HSE gives ZrBaSb2O8 (#164) a computed min. direct gap of 4.495 eV.
LDA gives TiHf2S5Se (#8) (+3% uniaxial strain along [100]) a computed min. direct gap of 0.361 eV.
M06-SX gives In3AgSb2Se2 (#115) a computed min. direct gap of 0.247 eV.
HISS predicts that the (010) surface of Cd4HgS4Se (Imm2) (4.2 Å film) has a computed min. direct gap of 2.842 eV.
HSE gives Al8P4As3Sb (#156) (-2.25% uniaxial strain along [11-20], other dimensions held) a computed min. direct gap of 1.113 eV, a strain energy of 5.326 meV per atom and a uniaxial stress (tension positive) of -3.403 GPa.
HSE predicts that BaGeAs2O8 (C2/m) (-1% biaxial strain in the (001) plane) has a computed min. direct gap of 5.216 eV.
r²SCAN0 gives BaAsH (#160) (on the lattice of BaPH) a computed min. direct gap of 2.611 eV.
HISS predicts that TlAl2Ir3Mn3Ta3 (#44) (-0.75% biaxial strain in the (001) plane) has a computed min. direct gap of 1.694 eV, a strain energy of 2.315 meV per atom and a ⟨σ_∥⟩ (tension positive) of -3.380 GPa.
SCAN predicts that Al5B2P2As5 (#160) (+1% biaxial strain in the (0001) plane) has a computed min. direct gap of 0.629 eV.